Calculated properties

When cubic RhNi₇ (Fm3̄m, #225) is calculated with DFT (r2SCAN), the principal EFG component V_zz at the Rh site is 0.00 ×10²¹ V/m². When orthorhombic PdScY (Pnma, #62) is calculated with DFT (r2SCAN), the λ_e-ph is 0.46, the Σλ_ν/λ for the three lowest phonon branches (ν = 1–3) is 24 %, the T_c is 0.49 K, the T_c^aniso is 0.49 K, the McMillan T_c is 0.59 K and the superconducting transition temperature from the Allen–Dynes formula is 0.60 K. We ran DFT (r2SCAN) on orthorhombic Al₉Ir₃Gd₂ (Cmcm, #63) and found that its Gd 5d partial density of states at the Fermi level per eV per Gd atom is 0.57, its Gd 4f partial density of states at the Fermi level per eV per Gd atom is 0.029, its Ir 5d partial density of states at the Fermi level per eV per Ir atom is 0.27 and its Al 3p partial density of states at the Fermi level per eV per Al atom is 0.20. We ran r2SCAN+U on rhombohedral iron(III) fluoride (R3̄c, #167) and found that its iron 3d occupation number per atom is 5.5, its occupied Fe 3d band center relative to the valence band maximum is -4.73 eV, its fluorine 2p occupation number per atom is 5.7 and its occupied F 2p band center relative to the valence band maximum is -1.96 eV. We ran r2SCAN+rVV10 on monoclinic TaInSr₂O₆ (P2₁/c, #14) and found that its compression modulus is 166 GPa. We ran hybrid DFT (HSE06) on InGeSb (P63mc) and found that its theoretical VBM–CBM gap is 0.00 eV. We ran DFT (r2SCAN) on tetragonal Sc₂Sm₂BaO₇ (P4₂/mnm, #136) (remark: 4f levels left out) and found that its hydrostatic pressure coefficient of the energy gap is 12.1 meV/GPa, its theoretical volume deformation potential of the band gap a_V is -1.80 eV, its theoretical dE_g^dir/d ln V is -2.04 eV and its bulk modulus is 149 GPa. When Mg vacancy in MgBeSn2P4 (I-4) is calculated with r2SCAN with HSE06 band edges (remark: further charges may be stable), the emission FWHM at 300 K for hole capture in charge state -2 is 0.20 eV.